With HSE06, we obtain for a native W interstitial (Wᵢ) in La₆WO₁₂ (space group #148) (remark: further charges may be stable) a (+2/+3) charge transition level above the VBM of 3.22 eV, a (+2/+3) charge transition level below the CBM of 1.35 eV, a (+1/+2) charge transition level above the VBM of 3.80 eV, a (+1/+2) charge transition level below the CBM of 0.77 eV and a (0/+1) charge transition level above the VBM of 4.18 eV.